| Crystal | Space group | Theory | Result |
|---|---|---|---|
| cubic perovskite rubidium calcium hydride | - | PBEsol | volume of the conventional unit cell 89.47 Å³; number of atoms in the cell 5 |
| Co5Ni3B7 | Pmm2 | r2SCAN | volume of the conventional unit cell 120.3 Å³; number of atoms in the cell 15 |
| La2ScGaO6 | C2/m | PBEsol | volume of the conventional unit cell (Z = 2) 246.9 Å³; volume per atom 12.35 Å³ |
| zinc metavanadate | Ccce, #68 | r2SCAN+rVV10 | volume of the conventional unit cell (36 atoms) 417.2 Å³; volume per atom 11.59 Å³ |
| Hf5ZrN6 | P2/m | PBEsol | volume of the conventional unit cell (12 atoms) 136.8 Å³; volume per atom 11.40 Å³ |
| MgHgTe2 | P3m1 | PBEsol | volume of the conventional unit cell 135.8 Å³; number of formula units Z 1 |
| Ti<sub>6</sub>AlBSb | P-6, #174 | PET-OMat-S (machine-learned potential) | volume of the conventional unit cell 146.5 Å³; number of atoms in the cell 9; volume per atom 16.27 Å³ |
| Sn<sub>2</sub>VSe<sub>5</sub>S | Cm, #8 | rev-vdW-DF2 | volume of the conventional unit cell (18 atoms) 433.1 Å³ |
| Mn<sub>5</sub>GeO<sub>12</sub> | Cmmm, #65 | r2SCAN+U | volume of the conventional unit cell 333.4 Å³; number of formula units Z 2 |
| VMo2Si3C6 | P3m1 | r2SCAN | volume of the conventional unit cell (Z = 1) 136.3 Å³ |
| In<sub>2</sub>GaSc<sub>3</sub>N<sub>6</sub> | Cm, #8 | PET-MAD-S 1.6 (machine-learned potential) | volume of the conventional unit cell (24 atoms) 339.3 Å³; volume per atom 14.14 Å³ |
| Nb<sub>3</sub>W<sub>5</sub> | Im-3m, #229 | MACE-MPA-0 (machine-learned potential) | volume of the conventional unit cell (Z = 2) 268.3 Å³ |